DFT results

| Crystal | Symmetry | Method | Result |
|---|---|---|---|
| CaFeN₂Pb | C2/m | GGA-PBEsol | unit cell volume (Z = 4) 321.3 Å³ |
| Co₆Ga₄MnV | C2/m | GGA-PBEsol | unit cell volume 274.1 Å³; number of atoms in the cell 24 |